Calculated properties

[r²SCAN+rVV10] monoclinic GeIrTe4 (space group C2/m), 193Ir Mössbauer parameters: isomer shift against Ir metal (Ir) = -0.67 mm/s
[r²SCAN+U shifted to the HSE06 gap] monoclinic HfV2O6 (space group Cm): refractive index at 589 nm (at 15° from b) = 2.25, refractive index at 589 nm (at 32° from c) = 2.26, refractive index at 589 nm (along a) = 2.43
[r²SCAN+U shifted to the HSE06 gap] triclinic CoCr3P6Te2O24 (space group P1): theoretical onset above band gap = 0.51 eV, direct absorption at 589 nm = 0.00 per μm, efficiency of an ideal solar cell 0.5 μm thick by direct absorption = 7.3 %
[DFT (r2SCAN)] monoclinic CaTcO4Br (space group C2/m): energy above hull = 3 meV/atom, cohesive energy = 5.02 eV/atom, density = 2.88 g/cm³
[r²SCAN+rVV10 with HSE06 band edges] rock salt SrTe (space group Fm-3m), O incorporated on the Te sublattice, under the most favorable growth conditions for the defect: formation energy with Fermi level in mid gap = 1.79 eV
[HSE06+SOC] orthorhombic Sr2Zn3O5 (space group Immm), holes in the valence band: Seebeck coefficient at 600 K (doping 1e+18 per cm³) = 694 μV/K, Seebeck coefficient at 600 K (doping 1e+19 per cm³) = 496 μV/K, Seebeck coefficient at 600 K (doping 1e+20 per cm³) = 298 μV/K, Seebeck coefficient at 600 K (doping 1e+21 per cm³) = 107 μV/K
[r²SCAN+rVV10] InTe (space group P63/mmc): elastic constant (C11) = 56.1 GPa, elastic constant (C12) = 17.8 GPa, elastic constant (C13) = 9.6 GPa, elastic constant (C33) = 30.2 GPa, elastic constant (C44) = 8.4 GPa
[r²SCAN+rVV10] Cs2TcBr5F (space group I4mm): distance to the next valence band of its spin = 0.00 eV
[DFT (r2SCAN)] InAl3N4 (space group Cm): Frohlich mass (hole) = 2.2 m_e, Frohlich mass (electron) = 0.26 m_e
[hybrid DFT (HSE06)] (110)-oriented PtSi contact on (111)-oriented silicon, with boron substituted for silicon at the interface, impurity sheet density 1.3×10¹⁴ cm⁻² (remark: an idealized interface; the same calculation in r2SCAN failed its lab check): energy relative to the main interface site (in place of Si, in the interior of Si) = 0.99 eV, energy relative to the main interface site (in place of Si, in the third atomic layer of Si) = 0.58 eV, energy relative to the main interface site (in place of Si, in the first atomic layer of Si) = 0.00 eV, energy relative to the main interface site (in place of Si, in the interior of PtSi) = 1.19 eV
[r²SCAN with HSE06's shift] amorphous indium zirconium oxide (In0.95Zr0.05O1.525) (remark: a learned potential made the glass): refractive index at 633 nm = 2.147
[DFT (PBEsol)] MgHgSe2 (space group I-42d), +2% uniaxial strain along [001]: lowest optical phonon at the zone centre (negative if imaginary) = 28.18 cm⁻¹
[DFT (r2SCAN)] SnHg4Se5 (space group I-4): hole mass (harmonic mean over directions) = 1.857 m_e
[DFT (r2SCAN)] K2Cr3O10 (space group P21/c): mean Bader charge (K) = 0.91 e, mean Bader charge (Cr) = 2.18 e, mean Bader charge (O) = -0.83 e
[hybrid DFT (HSE06)] RbNaMgP2O7 (space group Cmc21): theoretical least direct gap = 5.97 eV, theoretical band gap with spin-orbit coupling = 5.96 eV
[DFT (r2SCAN)] 2H-YCuO2 (space group P63/mmc), Co substituting for Cu, 1 in 8: net spin moment of the cell = 2.001 μB, largest spin moment on one atom = 1.964 μB